Compound, Symmetry, Method, Result
NdTl, Pm-3m, r2SCAN meta-GGA, volume of the unit cell (Z = 1) 58.76 Å³
monoclinic Li2AcBSeS3, #8, DFT (PBEsol), unit cell volume 304.5 Å³; number of atoms in the cell 16; volume per atom 19.03 Å³
Li2MgSiSe4, I-4, DFT-LDA, unit cell volume (Z = 2) 362.6 Å³
As, Pm-3m, PET-OMAD-S (machine-learned potential), cell volume V 19.55 Å³; number of atoms in the cell 1; volume per atom 19.55 Å³